DFT results

Sn$_{5}$Te$_{6}$ in #166 by r2SCAN+rVV10 => shear elastic modulus 13 GPa, elastic modulus 34 GPa
Ti$_{6}$SiN$_{4}$ in #63 by r2SCAN => shear elastic modulus 133 GPa, elastic modulus 332 GPa
ScCo2P2 in I4/mmm by r2SCAN => shear elastic modulus 106 GPa, elastic modulus 264 GPa, Poisson's ratio 0.25, volumetric mass density 5.89 g/cm³, incompressibility K 177 GPa, universal elastic anisotropy index 0.05
ordered CaMg$_{1.5}$Zn$_{0.5}$ in #194 by r2SCAN => shear elastic modulus 22.6 GPa, elastic modulus 55.7 GPa, Poisson's ratio 0.23, volumetric mass density 2.35 g/cm³, incompressibility K 34.8 GPa, universal elastic anisotropy index 0.03
BaMnPtO$_{6}$ in #149 by r2SCAN => shear elastic modulus 38.9 GPa, elastic modulus 103 GPa, Poisson's ratio 0.33, volumetric mass density 6.19 g/cm³, incompressibility K 93.6 GPa, universal elastic anisotropy index 1.2
BiCdI$_{2}$ in #164 by r2SCAN+rVV10 => shear elastic modulus 9 GPa, elastic modulus 24 GPa
Gd$_{3}$BiO$_{3}$ in #12 by r2SCAN => shear elastic modulus 44 GPa, elastic modulus 114 GPa
Tm2GaGe in P21/m by r2SCAN => shear elastic modulus 62 GPa, elastic modulus 151 GPa
La$_{4}$CuGa$_{12}$ in #229 by r2SCAN => shear elastic modulus 43.4 GPa, elastic modulus 108 GPa, Poisson's ratio 0.25, volumetric mass density 6.84 g/cm³, incompressibility K 71.2 GPa, universal elastic anisotropy index 0.31
CdGeAsP in Cc by r2SCAN => shear elastic modulus 34.8 GPa, elastic modulus 89.0 GPa, Poisson's ratio 0.28, volumetric mass density 5.07 g/cm³, incompressibility K 67.3 GPa, universal elastic anisotropy index 0.68
V2FeB2 in P4/mbm by r2SCAN => shear elastic modulus 202 GPa, elastic modulus 482 GPa
C6H6O8N4F4 in P21/c by r2SCAN+rVV10 => shear elastic modulus 7 GPa, elastic modulus 19 GPa
MnNi$_{9}$Si$_{2}$ in #123 by r2SCAN => shear elastic modulus 105 GPa, elastic modulus 270 GPa, Poisson's ratio 0.29, volumetric mass density 8.29 g/cm³, incompressibility K 218 GPa, universal elastic anisotropy index 0.83
Sr$_{2}$Pd$_{2}$Zn in #15 by r2SCAN => shear elastic modulus 23.1 GPa, elastic modulus 60.6 GPa, Poisson's ratio 0.31, volumetric mass density 6.28 g/cm³, incompressibility K 53.4 GPa, universal elastic anisotropy index 0.30
TeSe$_{2}$ in #166 by r2SCAN+rVV10 => shear elastic modulus 14.9 GPa, elastic modulus 38.2 GPa, Poisson's ratio 0.29, volumetric mass density 5.64 g/cm³, incompressibility K 26.6 GPa, universal elastic anisotropy index 3.0
KHAs$_{2}$O$_{6}$ in #14 by r2SCAN => shear elastic modulus 19.9 GPa, elastic modulus 51.3 GPa, Poisson's ratio 0.29, volumetric mass density 3.53 g/cm³, incompressibility K 37.5 GPa, universal elastic anisotropy index 1.6